TiO₂(110) (brookite type) with a Re(0001) overlayer | r²SCAN+rVV10 with HSE06 band edges | electron barrier: 0.52 eV
Er(101̄1) (P6₃/mmc) on top of ZnSiO₃(110) (C2/c) | r²SCAN+rVV10 with HSE06 band edges (remark: this method failed a lab check: a barrier's change between two metals on one substrate; 4f levels left out) | electron barrier: 0.58 eV | hole barrier: 4.97 eV
HfB₂(101̄1) (P6/mmm) on top of BaSrTi₂O₆(100) (I4mm) [perovskite (110)] | r²SCAN+rVV10 with HSE06 band edges (remark: this method failed a lab check: a barrier's change between two metals on one substrate) | electron barrier: 0.06 eV | hole barrier: 3.24 eV
TiW(111) (Fd3̄m) [bcc (111)] on top of Sm₂O₂Te(103) (I4/mmm) | r²SCAN+rVV10 with HSE06 band edges (remark: this method failed a lab check: a barrier's change between two metals on one substrate; 4f levels left out) | electron barrier: 0.47 eV | hole barrier: 1.56 eV
Pb(100) (Fm3̄m) on top of RbI(100) (Fm3̄m) | r²SCAN+rVV10 with HSE06 band edges (remark: this method failed a lab check: a barrier's change between two metals on one substrate) | electron barrier: 2.05 eV | hole barrier: 2.56 eV
PtSi on AlGaSb2(001) | r²SCAN with HSE06 band edges (remark: this method failed a lab check: a barrier's change between two contacts on one III–V crystal; this method failed a lab check: a barrier's change between two nitrides or other such compounds on Si or Ge) | electron barrier: 0.494 eV | hole barrier: 0.354 eV
IrSi(101) (Pnma) on top of BiAlO₃(112̄0) (R3c) | r²SCAN+rVV10 with HSE06 band edges (remark: this method failed a lab check: a barrier's change between two metals on one substrate) | electron barrier: 1.04 eV | hole barrier: 2.64 eV
Ti(0001) (P6₃/mmc) on top of KI(100) (Fm3̄m) | r²SCAN+rVV10 with HSE06 band edges (remark: this method failed a lab check: a barrier's change between two metals on one substrate) | electron barrier: 0.840 eV | hole barrier: 3.87 eV